{"compound": "MgSnP2", "space_group": "I-42d", "system": "(110) surface", "method": "the study of adsorption in HSE06+D4 (starting from r²SCAN's structures)", "CO adsorption energy (HSE06+D4) [eV]": -0.74}